Simulation summary

## Al2CS (space group I-42d, tetragonal), valence-band holes
HSE06 with spin–orbit coupling results
S (600 K, doping 1e+18 cm⁻³): 729 μV K⁻¹
S (600 K, doping 1e+19 cm⁻³): 531 μV K⁻¹
S (600 K, doping 1e+20 cm⁻³): 336 μV K⁻¹
S (600 K, doping 1e+21 cm⁻³): 163 μV K⁻¹

## LiNb3O8 (space group P21/c, monoclinic), valence-band holes
r2SCAN with spin–orbit coupling results
remark: The holes are so heavy that they may hop rather than move in bands, which the calculation assumes
S (600 K, doping 1e+18 cm⁻³): 772 μV K⁻¹
S (600 K, doping 1e+19 cm⁻³): 574 μV K⁻¹
S (600 K, doping 1e+20 cm⁻³): 376 μV K⁻¹
S (600 K, doping 1e+21 cm⁻³): 182 μV K⁻¹

## Sr2PtTeO6 (space group C2/m, monoclinic), CB electrons
HSE06 with spin–orbit coupling results
S (600 K, doping 1e+18 cm⁻³): -677 μV K⁻¹
S (600 K, doping 1e+19 cm⁻³): -480 μV K⁻¹
S (600 K, doping 1e+20 cm⁻³): -297 μV K⁻¹
S (600 K, doping 1e+21 cm⁻³): -151 μV K⁻¹

## KLiTe (space group P4/nmm), holes
HSE06 with spin–orbit coupling results
S (600 K, doping 1e+18 cm⁻³): 621 μV K⁻¹
S (600 K, doping 1e+19 cm⁻³): 423 μV K⁻¹
S (600 K, doping 1e+20 cm⁻³): 231 μV K⁻¹
S (600 K, doping 1e+21 cm⁻³): 96 μV K⁻¹

## TaP (space group I41md, tetragonal), valence-band holes
HSE06 with spin–orbit coupling results
S (600 K, doping 1e+18 cm⁻³): -10 μV K⁻¹
S (600 K, doping 1e+19 cm⁻³): -5 μV K⁻¹
S (600 K, doping 1e+20 cm⁻³): 38 μV K⁻¹
S (600 K, doping 1e+21 cm⁻³): 44 μV K⁻¹

## Ba2GaSbO (space group P21/m, monoclinic), CB electrons
HSE06 with spin–orbit coupling results
S (600 K, doping 1e+18 cm⁻³): -400 μV K⁻¹
S (600 K, doping 1e+19 cm⁻³): -246 μV K⁻¹
S (600 K, doping 1e+20 cm⁻³): -101 μV K⁻¹

## half-Heusler ThNiSn, valence-band holes
r2SCAN with spin–orbit coupling results
remark: The undoped crystal's own electrons and holes change the coefficient by 10 μV/K or more up to 10¹⁹ per cm³ at 300 K, up to 10²⁰ at 600 K and up to 10²⁰ at 900 K, and the second set's often at heavier doping and lower temperature too. Those values, of which some even have their sign reversed, hang on the gap, and on giving electrons and holes the same relaxation time. HSE06 gives these bands a gap of 0.20 eV
S (600 K, doping 1e+18 cm⁻³): -16 μV K⁻¹
S (600 K, doping 1e+19 cm⁻³): 32 μV K⁻¹
S (600 K, doping 1e+20 cm⁻³): 191 μV K⁻¹
S (600 K, doping 1e+21 cm⁻³): 93 μV K⁻¹

## monoclinic As2Se3 (space group P21/c, monoclinic), CB electrons
HSE06 with spin–orbit coupling results
S (600 K, doping 1e+18 cm⁻³): -688 μV K⁻¹
S (600 K, doping 1e+19 cm⁻³): -490 μV K⁻¹
S (600 K, doping 1e+20 cm⁻³): -293 μV K⁻¹
S (600 K, doping 1e+21 cm⁻³): -103 μV K⁻¹

## Cu3TaTe2Se2 (space group Cmm2, orthorhombic), CB electrons
r2SCAN with spin–orbit coupling results
remark: The undoped crystal's own electrons and holes change the coefficient by 10 μV/K or more up to 10¹⁸ per cm³ at 900 K, and the second set's often at heavier doping and lower temperature too. Those values hang on the gap, and on giving electrons and holes the same relaxation time. r2SCAN usually makes a gap too narrow. HSE06 gives these bands a gap of 1.73 eV
S (600 K, doping 1e+18 cm⁻³): -692 μV K⁻¹
S (600 K, doping 1e+19 cm⁻³): -494 μV K⁻¹
S (600 K, doping 1e+20 cm⁻³): -298 μV K⁻¹
S (600 K, doping 1e+21 cm⁻³): -115 μV K⁻¹

## Mg2B24C (space group P-4n2, tetragonal), CB electrons
r2SCAN with spin–orbit coupling results
S (600 K, doping 1e+18 cm⁻³): -556 μV K⁻¹
S (600 K, doping 1e+19 cm⁻³): -360 μV K⁻¹
S (600 K, doping 1e+20 cm⁻³): -181 μV K⁻¹
S (600 K, doping 1e+21 cm⁻³): -74 μV K⁻¹

## Sc2O2(SeO3) (space group P21/c, monoclinic), valence-band holes
HSE06 with spin–orbit coupling results
remark: The holes are so heavy that they may hop rather than move in bands, which the calculation assumes
S (600 K, doping 1e+18 cm⁻³): 791 μV K⁻¹
S (600 K, doping 1e+19 cm⁻³): 592 μV K⁻¹
S (600 K, doping 1e+20 cm⁻³): 395 μV K⁻¹
S (600 K, doping 1e+21 cm⁻³): 203 μV K⁻¹

## Sn(SO3)2 (space group P21/c, monoclinic), valence-band holes
r2SCAN with spin–orbit coupling results
S (600 K, doping 1e+18 cm⁻³): 699 μV K⁻¹
S (600 K, doping 1e+19 cm⁻³): 500 μV K⁻¹
S (600 K, doping 1e+20 cm⁻³): 304 μV K⁻¹
S (600 K, doping 1e+21 cm⁻³): 121 μV K⁻¹

## Ba3SrGe2 (space group Ibam, orthorhombic), valence-band holes
HSE06 with spin–orbit coupling results
S (600 K, doping 1e+18 cm⁻³): 11 μV K⁻¹
S (600 K, doping 1e+19 cm⁻³): 304 μV K⁻¹
S (600 K, doping 1e+20 cm⁻³): 176 μV K⁻¹
S (600 K, doping 1e+21 cm⁻³): 45 μV K⁻¹

## PdGa (space group P213), electrons
r2SCAN with spin–orbit coupling results
remark: The undoped crystal's own electrons and holes change the coefficient by 10 μV/K or more up to 10²¹ per cm³ at 300 K, up to 10²¹ at 600 K and up to 10²¹ at 900 K, and the second set's often at heavier doping and lower temperature too. Those values, of which some even have their sign reversed, hang on the overlap, and on giving electrons and holes the same relaxation time. HSE06 gives these bands no gap
S (600 K, doping 1e+18 cm⁻³): 16 μV K⁻¹
S (600 K, doping 1e+19 cm⁻³): 16 μV K⁻¹
S (600 K, doping 1e+20 cm⁻³): 16 μV K⁻¹
S (600 K, doping 1e+21 cm⁻³): 13 μV K⁻¹

## RbPt2S3 (space group R-3m), electrons
HSE06 with spin–orbit coupling results
S (600 K, doping 1e+18 cm⁻³): -622 μV K⁻¹
S (600 K, doping 1e+19 cm⁻³): -424 μV K⁻¹
S (600 K, doping 1e+20 cm⁻³): -232 μV K⁻¹
S (600 K, doping 1e+21 cm⁻³): -76 μV K⁻¹

## Bi2SeS2 (space group Immm, orthorhombic), valence-band holes
r2SCAN with spin–orbit coupling results
remark: The undoped crystal's own electrons and holes change the coefficient by 10 μV/K or more up to 10¹⁹ per cm³ at 600 K and up to 10²⁰ at 900 K, and the second set's often at heavier doping and lower temperature too. Those values, of which some even have their sign reversed, hang on the gap, and on giving electrons and holes the same relaxation time. r2SCAN usually makes a gap too narrow. HSE06 gives these bands a gap of 0.41 eV
S (600 K, doping 1e+18 cm⁻³): 67 μV K⁻¹
S (600 K, doping 1e+19 cm⁻³): 344 μV K⁻¹
S (600 K, doping 1e+20 cm⁻³): 210 μV K⁻¹
S (600 K, doping 1e+21 cm⁻³): 76 μV K⁻¹